| Compound | Space group | Case | Method | Result |
|---|---|---|---|---|
| ZrTa2Fe3 | P4/mmm | - | PBEsol+DMFT | max. long-lived d moment (PM state) 0.698 Bohr magnetons; maximum instantaneous local moment of a d shell 1.827 Bohr magnetons; effective mass enhancement 1.935 |
| Ta2NbW3 | P4/mmm, No. 123 | - | PBEsol+DMFT | max. long-lived d moment (PM state) 0.049 Bohr magnetons; maximum instantaneous local moment of a d shell 1.703 Bohr magnetons; effective mass enhancement 1.011 |
| AgNCO | Cmcm | Cr substituting for Ag, 25% Cr | PBEsol+DMFT | max. long-lived d moment (PM state) 4.481 Bohr magnetons; maximum instantaneous local moment of a d shell 4.540 Bohr magnetons |
| W2Ir3Co3 | P-6m2, No. 187 | - | PBEsol+DMFT | max. long-lived d moment (PM state) 0.370 Bohr magnetons; maximum instantaneous local moment of a d shell 1.513 Bohr magnetons; effective mass enhancement 1.499 |